Task: estimate the r2SCAN+U+rVV10 result for CoSbO3 [Pc].
Answer: largest site-resolved magnetic moment 2.59 μ_B, μ_0M_s 0.00 T and energy change from FM to the most stable non-FM ordering -11 meV per magnetic atom

Q: What does r²SCAN give for Ba2PrRuO6 [Fm-3m]?
A: The highest spin magnetic moment μ_spin in any atom-centred sphere with 4f moments left out is 1.59 μ_B.

Task: estimate the r²SCAN result for Sc12Co5In [Immm].
Answer: resistivity–mean free path product along the worst axis 71.9 ×10⁻¹⁶ Ω m² and transport spin polarisation 21 %

Task: estimate the r2SCAN+rVV10 result for AgGeTe2 [Pmn2_1].
Answer: plasma energy ħω_p 2.97 eV, rms Fermi velocity ⟨v_F²⟩^(1/2) 4.56 ×10⁵ m/s, figure of merit ρ0λ 31.0 ×10⁻¹⁶ Ω m², lowest Drude plasma frequency 0.79 eV, highest plasma frequency ωp in any direction 4.76 eV and electrical resistivity times electron mean free path (ρ·λ) for transport along the best axis 14.2 ×10⁻¹⁶ Ω m²

Task: estimate the r2SCAN+rVV10 result for ordered ZrSe0.5S1.5 [Pmn2_1] (remark: without LO-TO splitting).
Answer: highest optical phonon frequency at Γ 339 cm⁻¹

Q: What does r2SCAN+rVV10 with HSE06 band edges give for substitutional cobalt on the tin site in Cu2CdSnTe3S [Cm] (growth conditions most conducive to defect formation) (remark: further charges may be stable)?
A: The ΔHf (EF = E_VBM + Eg/2) is 1.08 eV.

Task: estimate the r²SCAN result for BaY2Ge3O10 [P21/m].
Answer: number of electrons in occupied 5p states per Ba atom 5.9, centre of gravity of the occupied Ba 5p states with respect to the top of the valence band -10.10 eV, number of electrons in occupied 4d states per Y atom 1.1, centre of gravity of the occupied Y 4d states with respect to the top of the valence band -2.38 eV, number of electrons in occupied 4s states per Ge atom 0.5 and centre of gravity of the occupied Ge 4s states with respect to the top of the valence band -6.64 eV

Q: What does rVV10 give for C10H6Cl2N2S2 [P-1] (at 2 GPa)?
A: The mh* (harmonic average over directions) is 4.195 m_0.

Q: What does r2SCAN, intrinsic part, bands filled at 300 K give for InNb2O6 [C2/m]?
A: The r²SCAN intrinsic SHC for a spin current polarized along its flow direction is 9 ħ/e S/cm and the spin-Hall conductivity (SHC) at the r²SCAN level is 4 ħ/e S/cm.

Q: What does MS2 give for InGa2TeSSe [Cm] (remark: doubtful: it includes the strain energy of another functional's geometry)?
A: The ΔE_mix vs. Cm InGa2Te2Se and Cm InGa2S2Se is 7.201 meV/atom.

Task: estimate the HSE06 result for the (110) face of MnFeCoPd [P4mm] (film thickness 7.7 Å).
Answer: vacuum work function 4.34 eV

Task: estimate the r2SCAN+rVV10 result for CsCuCrTeSe2 [P2_1/m].
Answer: V/N 26.6 Å³ per atom

Q: What does r2SCAN+rVV10 give for BiCmBr6 [C2]?
A: The electron density-of-states effective mass is 19 m_0, the CB effective density of states at 300 K is 2e+21 cm^-3, the energy separation to the next conduction band of the same spin is 0.00 eV, the energy offset to the CBM of the other spin channel is 0.49 eV, the effective mass of holes is 2.5 m_0 and the intralayer hole effective mass is 2.4 m_0.

Task: estimate the HSE06+BSE result for CsPdO6Br [P312].
Answer: photon energy of the first optically allowed exciton resonance 2.506 eV

Q: What does r²SCAN give for K2Mg5Sn3 [I4/mmm]?
A: The elastic constant C11 is 51.5 GPa, the elastic constant C12 is -0.1 GPa, the elastic constant C13 is 22.4 GPa, the elastic constant C33 is 31.8 GPa, the elastic constant C44 is 11.8 GPa and the elastic constant C66 is 12.8 GPa.

Q: What does r2SCAN+rVV10 give for C16H8Br4I3S12 [P-1]?
A: The interband part of Im ε(ω) at a photon energy of 3 eV is 2.5 and the interband part of Im ε(ω) at a photon energy of 5 eV is 2.7.

Q: What does r2SCAN+rVV10 give for Fm-3m MgSe (100) on a F-43m GaSb (100) substrate?
A: The interface separation energy is 0.37 J/m^2, the shortest interatomic distance across the interface is 2.68 Å and the potential step due to the interface dipole is -0.76 eV.

Task: estimate the r²SCAN result for NaMgMn2GeAs [P4mm].
Answer: crystal density 4.49 g/cm^3, energy above the lowest-energy combination of other phases 60 meV/atom, cohesive energy Ec 3.10 eV atom⁻¹ and density of states at the Fermi level 0.17 per eV per atom

Task: estimate the r²SCAN result for Hf6Co5Cu [Immm].
Answer: absolute value of the spin moment μS at the Hf site (SOC included) 0.20 μ_B, absolute value of the spin moment μS at the Co site (SOC included) 1.44 μ_B and total spin moment M_spin with spin–orbit coupling (SOC) 4.25 μB per formula unit

Task: estimate the r²SCAN result for Y4HfCo5 [P4/mmm].
Answer: EFG tensor eigenvalue Vzz for Hf 18.6 ×10²¹ V/m², (Vxx − Vyy)/Vzz at the Hf site 0.00, abs(CQ) for Hf 1515 MHz and highest-frequency Hf NQR line 325 MHz

Task: estimate the r2SCAN+U result for Bi3WO7 [C2].
Answer: magnetic moment per atom 0.00 μB/atom

Task: estimate the r²SCAN result for Sc2MnRh3 [Cmmm].
Answer: modulus of rigidity (G) 69.0 GPa, modulus of elasticity 180 GPa, ν 0.31, crystal density 8.03 g/cm^3, bulk modulus (K) 157 GPa and universal anisotropy index A^U 0.04

Q: What does r2SCAN with HSE06 band edges give for a titanium-site vacancy in Ba7SrTi8O24 [I4mm] (growth environment most conducive to this defect, lattice site 8c (0.25, 0.25, 0.88)) (remark: By its imaginary polar vibration the perfect crystal would distort at 0 K, and these numbers are for the undistorted form)?
A: The ΔHf (EF = E_VBM + Eg/2) is 1.76 eV.

Task: estimate the r2SCAN+rVV10 with HSE06 band edges result for a molybdenum-site vacancy in ordered W0.25Mo0.75Se2 [P-6m2] (2h (1/3, 2/3, z) site with z = 0.25).
Answer: unpaired electron number in the q = 0 state 2, unpaired electron number in the q = -1 state 3, unpaired electron number in the q = -2 state 0.00 and unpaired electron number in the q = -4 state 0.00